First-principles data

crystal, space group, theory, remark, result
Nb5NiSn3, "P63/mcm, no. 193", r²SCAN, the magnetic order is undecided, magnetic moment per formula unit 0.77 μB
Cs2MoI2Cl4, I4/mmm, r2SCAN+U+rVV10, -, net magnetic moment 0.00 μB per formula unit
Ni2CuAgC8N8, "Amm2, no. 38", r2SCAN+D3(BJ), another spin order may be lower, net magnetic moment 2.0 μB/formula unit
Cu2SnO5, "P2, no. 3", r2SCAN+rVV10, -, magnetic moment 0.00 μB per formula unit
Pd5Ag2Sn, "I4/mmm, no. 139", r²SCAN, -, net magnetic moment 0.00 μB per formula unit
CdIn2SnAs4, "I-42m, no. 121", r2SCAN+rVV10, -, total magnetic moment 0.00 μB per formula unit
ZnGa4As4S, "R3m, no. 160", r2SCAN+rVV10, -, net magnetic moment 0.00 μB per formula unit
W2N3, "P63/mmc, no. 194", r2SCAN+rVV10, -, total magnetic moment 0.00 μB/formula unit
Fe2RuIn3, "P4/mmm, no. 123", HSE, another spin order may be lower, magnetic moment per formula unit 5.95 μB
Sr2Bi2ZnTi3O12, "Cmm2, no. 35", r²SCAN, -, magnetic moment per formula unit 0.00 μB
Fe2CO2F6, "Ima2, no. 46", r2SCAN+rVV10, -, total spin moment 0.00 μB per formula unit
DyTaO4, "C2/c, no. 15", r²SCAN, 4f moments left out, total magnetic moment 0.00 μB per formula unit
WFe2Al, Fm-3m, GGA-PBEsol, not the ground state, magnetic moment 0.88 μB/formula unit
UAsSe, "P4/nmm, no. 129", MN12-SX, -, total magnetic moment 2.68 μB/formula unit
BaN4, "Pnma, no. 62", r²SCAN, -, total magnetic moment 0.00 μB/formula unit
ZrB, "R-3m, no. 166", r²SCAN, -, net moment per formula unit 0.00 μB
Cs2LaLuO4, "P-3m1, no. 164", r2SCAN+rVV10, -, net magnetic moment 0.00 μB/formula unit
BaAuInO4, "C2/m, no. 12", r²SCAN, -, total spin moment 0.00 μB/formula unit
MnSn2O6, P42/mnm, GGA-PBE, -, total magnetic moment per formula unit 3.00 μB
L12 MnPt3, -, revTPSS, -, total magnetic moment per formula unit 4.27 μB
TlBa2NbO6, "Fm-3m, no. 225", HSE, -, total spin moment per formula unit 0.00 μB
La3ThSi8, "P6/mmm, no. 191", r²SCAN, -, total spin moment per formula unit 0.00 μB
SmAgSe2, "P3m1, no. 156", r2SCAN+rVV10, 4f moments left out, net magnetic moment 0.00 μB per formula unit
YScH3, "Fd-3m, no. 227", r²SCAN, -, magnetic moment 0.00 μB per formula unit